Q: What does r²SCAN+rVV10 give for MoF3 [C2/m]?
A: The density is 5.539 g/cc, the avg. NN distance rNN is 2.035 Å, the unit-cell edge length a is 4.565 Å, the b is 7.903 Å, the lattice constant c is 5.311 Å and the β (conventional cell) is 106.8 deg.
In the lab, MoF3 (R-3c) shows a density of 4.64 g/cm³.

Q: What does rev-vdW-DF2 give for ZnBi [Pmma]?
A: The density is 9.713 g/cc, the avg. NN distance rNN is 2.876 Å, the unit-cell edge length a is 5.268 Å, the b is 4.222 Å, the lattice constant c is 8.436 Å and the average Zn-site bond length (first coordination sphere) is 2.995 Å.

Task: estimate the r²SCAN result for CaSmCoRuSi2 [P4/nmm].
Answer: density 5.88 g/cc, ΔE vs. competing phases 49 meV atom⁻¹ and Fermi-level density of states 0.60 per eV per atom

Q: What does r²SCAN give for Be3CO [R-3]?
A: The density is 2.18 g/cc, the ΔE vs. competing phases is 472 meV atom⁻¹ and the cohesive energy is 5.26 eV atom⁻¹.

Task: estimate the r²SCAN result for V3AlC2 [P63/mmc].
Answer: density 5.19 g/cc, ΔE vs. competing phases 4 meV atom⁻¹, cohesive energy 6.08 eV atom⁻¹ and Fermi-level density of states 0.49 per eV per atom

Q: What does r²SCAN give for TaBO4 [I41/a]?
A: The density is 8.71 g/cc and the cohesive energy is 6.97 eV atom⁻¹.
When TaBO4 (behierite, I41/amd) is measured, the density is 7.86 g/cm³.

Q: What does r²SCAN+rVV10 give for TiSiS [P4/nmm]?
A: The density is 4.05 g/cc, the ΔE vs. competing phases is 24 meV atom⁻¹, the cohesive energy is 5.38 eV atom⁻¹ and the Fermi-level density of states is 0.22 per eV per atom.

Task: estimate the GGA-PBEsol result for EuAgSF [P4/nmm].
Answer: density 7.404 g/cc, avg. NN distance rNN 2.573 Å, unit-cell edge length a 3.956 Å, lattice constant c 8.910 Å and ⟨dNN⟩ (S site, 4-fold coordination) 2.682 Å

Q: What does r²SCAN+rVV10 give for CuInTe2 [I-42d]?
A: The density is 6.03 g/cc, the ΔE vs. competing phases is -29 meV atom⁻¹ and the cohesive energy is 3.26 eV atom⁻¹.
Measurements on CuInTe2 (I-42d) find a density of 6.1 g/cm³ (chalcopyrite) and a cohesive energy of 2.78 eV per atom (heat of atomization).

Q: What does r²SCAN give for ReAu11Bi6Sb12Te6 [P3]?
A: The density is 10.18 g/cc, the ΔE vs. competing phases is 67 meV atom⁻¹, the cohesive energy is 2.90 eV atom⁻¹ and the Fermi-level density of states is 0.30 per eV per atom.

Q: What does r²SCAN+rVV10 give for CoRhZrTe6 [Pm] (no spin)?
A: The density is 7.44 g/cc, the cohesive energy is 4.06 eV atom⁻¹ and the Fermi-level density of states is 0.515 per eV per atom.

Task: estimate the r²SCAN result for ScMnCo4 [F-43m].
Answer: density 7.15 g/cc

Task: estimate the r²SCAN result for non-crystalline zirconium-molybdenum-nitrogen (50 at.% Zr, 38 at.% Mo and 12 at.% N) (remark: a learned potential made the glass).
Answer: density 7.627 g/cc, ⟨CN⟩ 11.757, average bond length 2.977 Å and formation energy per atom -0.215 eV atom⁻¹

Task: estimate the r²SCAN result for TiNi3Li2 [P4/mmm].
Answer: density 5.609 g/cc, avg. NN distance rNN 2.473 Å, unit-cell edge length a 2.976 Å, lattice constant c 7.948 Å and ⟨dNN⟩ (Li site, 12-fold coordination) 2.580 Å

Q: What does r²SCAN give for Hf4BN [Cmmm]?
A: The density is 12.37 g/cc, the avg. NN distance rNN is 2.258 Å, the unit-cell edge length a is 7.604 Å, the b is 7.685 Å, the lattice constant c is 3.395 Å and the ⟨dNN⟩ (B site, 6-fold coordination) is 2.317 Å.

Task: estimate the r²SCAN+U result for SrCrF4 [I4/mcm].
Answer: density 4.07 g/cc and ΔE vs. competing phases -6 meV atom⁻¹
Measurements on SrCrF4 (I-4c2) find a density of 4.07 g/cm³ (X-ray density, X-ray diffraction).

Task: estimate the r²SCAN result for CoAu4Al4 [Cmmm].
Answer: density 11.13 g/cc, ΔE vs. competing phases 82 meV atom⁻¹, cohesive energy 3.96 eV atom⁻¹ and Fermi-level density of states 0.31 per eV per atom

Q: What does r²SCAN+rVV10 give for Ba2ZnSbS5 [Cmc21]?
A: The density is 4.53 g/cc.

Q: What does r²SCAN give for Au4In3 [I4/mmm]?
A: The density is 13.24 g/cc, the avg. NN distance rNN is 2.764 Å, the unit-cell edge length a is 3.807 Å, the lattice constant c is 19.60 Å and the ⟨dNN⟩ (In site, 10-fold coordination) is 2.998 Å.

Task: estimate the r²SCAN+rVV10 result for Cu2HgSnSe2S2 [C2].
Answer: density 6.14 g/cc, ΔE vs. competing phases 26 meV atom⁻¹ and cohesive energy 3.34 eV atom⁻¹

Q: What does r²SCAN give for Pt5Ga3 [Cmmm]?
A: The density is 16.53 g/cc, the ΔE vs. competing phases is 23 meV atom⁻¹, the cohesive energy is 5.20 eV atom⁻¹ and the Fermi-level density of states is 0.31 per eV per atom.

Q: What does r²SCAN give for RuCu4Au4 [I4/mmm]?
A: The density is 14.39 g/cc, the avg. NN distance rNN is 2.637 Å, the unit-cell edge length a is 8.612 Å, the lattice constant c is 3.558 Å and the ⟨dNN⟩ (Au site, 12-fold coordination) is 2.796 Å.

Task: estimate the r²SCAN result for TiTa3N6 [Cmm2].
Answer: density 11.13 g/cc, ΔE vs. competing phases 149 meV atom⁻¹, cohesive energy 6.99 eV atom⁻¹ and Fermi-level density of states 0.16 per eV per atom

Task: estimate the r²SCAN result for ScPtIn [P-62m].
Answer: density 10.12 g/cc, ΔE vs. competing phases -31 meV atom⁻¹, cohesive energy 5.06 eV atom⁻¹ and Fermi-level density of states 0.75 per eV per atom